Computed values

| Compound | Functional | Atomic volume [Å³ per atom] |
|---|---|---|
| kesterite ZnCu2SiSe4 | r²SCAN | 21 |